Simulation summary

Crystal, Symmetry, Case, Functional, Remark, Result
a-SiO2/a-HfO2 heterostructure with a ternary oxide interlayer of 50 cation% In and 50 cation% Th, -, -, r2SCAN meta-GGA, a learned potential made the glass, thickness increase 2.78 angstrom; E_form per cation w.r.t. crystalline oxide 0.509 eV
Ba2Ni2In, R-3m, -, DFT-LDA, doubtful: it includes the strain energy of another functional's geometry, ΔHf -0.18 eV/atom
Ag3AuS2, R32, -, HSE06 hybrid DFT, -, electronic part of the relative permittivity (εel) 6.51; index of refraction (n) 2.55; birefringence 0.125; R (below Eg) 0.191; electronic contribution to the polarizability 22.0 Å³ per formula unit
Fe2La2S5, Cmc21, -, r2SCAN meta-GGA, -, elastic stiffness C44 27.3 GPa; elastic stiffness C55 34.5 GPa; elastic stiffness C66 35.5 GPa
Ru3VTa2, Pmma, -, r2SCAN meta-GGA, -, ΔHf -0.34 eV/atom
GaAs(110)/TiS3(001) heterointerface, -, -, r2SCAN+rVV10 with HSE06 band edges, -, ΔEv (film relative to the substrate) 0.63 eV; ΔEc (film relative to the substrate) 0.85 eV
PdRhBa4, C2/c, -, r2SCAN+rVV10, -, bulk/shear modulus ratio 1.61; compressional wave velocity 2.12 km s⁻¹; transverse elastic wave velocity vt 1.23 km s⁻¹; average elastic wave velocity vm 1.37 km s⁻¹; Debye temp. 117 K; minimal lattice thermal conductivity (k_min) 0.21 W/m-K
Nb3W13, Amm2, -, r2SCAN meta-GGA, -, calculated electronic band gap 0.00 eV
Ta2Ni(101) grown on MgCN2(01-12), -, -, r2SCAN+rVV10, this method failed a lab check: work of separation, interfacial work of separation 1.11 J/m^2
LaMg3Bi3, R-3, -, HSE06 + SOC, -, undoped a-axis Seebeck coefficient at room temperature -206 uV/K; undoped a-axis Seebeck coefficient at 600 K -63 uV/K; undoped a-axis Seebeck coefficient at 900 K -26 uV/K; intrinsic Scc(300 K) 824 uV/K; intrinsic Scc(600 K) 448 uV/K; intrinsic Scc(900 K) 324 uV/K
Pr4As3Se, Cmmm, -, r2SCAN meta-GGA, -, rigidity modulus 49 GPa; modulus of elasticity 120 GPa
Al3IrY10(10-10) surface, P63/mmc, Y termination above 2 Al, r2SCAN meta-GGA, -, work function φ 3.39 eV
In4CuIr, P4/mmm, -, PET-OMAD-S (machine-learned potential), without LO-TO splitting, highest phonon wavenumber at q = 0 (without LO–TO splitting) 174 cm⁻¹
Cr2Ba3O6, R-3c, -, r2SCAN+U, -, distance to the convex hull 0.0 meV/atom; crystallographic density Dx 6.26 g/cm³
PuGe2, I41/amd, -, r2SCAN meta-GGA, -, bulk elastic modulus 67 GPa
PtIrNi2Al4, Pmm2, -, BLYP, -, electronic DOS in a window of about ±0.2 eV centered on the Fermi energy 0.383 states/eV per atom
4H-SiC, -, "copper hopping between interstitial positions, singly positive", r2SCAN meta-GGA, -, migration barrier for 3D diffusion 1.67 eV
AcCeB12, P4/mmm, -, r2SCAN meta-GGA, -, average Bader volume of Ce 19.4 Å3; average Bader volume of Ac 21.4 Å3; average Bader volume of B 8.7 Å3
CuAgS, Pnma, hydrogen interstitial defect (H_i), r2SCAN with HSE06 band edges, -, (+/−) charge transition level above the VBM 0.61 eV; (+/−) charge transition level below the CBM 0.61 eV
Cs3In3P4O16, C2/c, -, r2SCAN meta-GGA, -, distance to the convex hull 0.0 meV/atom; crystal binding energy relative to isolated atoms 4.97 eV/atom; crystallographic density Dx 4.48 g/cm³
SrRaSTe, R3m, -, HSE06 hybrid DFT, -, effective mass of electrons 0.41 m_0
Sc5Si2S3, Cmmm, -, r2SCAN meta-GGA, -, ΔHf -1.62 eV/atom
wurtzstannite ZnCu2SiSe4, -, "Cu 2p core level, reference: copper, in space group 225", r2SCAN meta-GGA, -, BE relative to the VBM 932.47 eV; core-level shift -0.23 eV; initial-state contribution to the binding energy shift -1.36 eV; BE shift due to core-hole screening 1.12 eV
In2MgBa6, C2/m, -, r2SCAN meta-GGA, -, V/N 48.4 A^3/atom